Computed values

Si on La's site next to interstitial O in hexagonal La2O3 (P-3m1) was studied in HSE (remark: the host may rearrange around Si_La–O_i(-3)), where its binding energy of the complex for Si<sub>La</sub> (q = -1) + O<sub>i</sub> (q = -2) → (Si<sub>La</sub>–O<sub>i</sub>) (q = -3) (positive if bound) equals 0.56 eV. Within r²SCAN, Ba on Hf's site next to Ta on Hf's site in monoclinic HfO2 (P21/c) (remark: the host may rearrange around Ba_Hf–Ta_Hf(+1); the host may rearrange around Ba_Hf(0)) is found to have a binding energy of the complex for Ba<sub>Hf</sub> (q = 0) + Ta<sub>Hf</sub> (q = +1) → (Ba<sub>Hf</sub>–Ta<sub>Hf</sub>) (q = +1) (positive if bound) of 0.27 eV.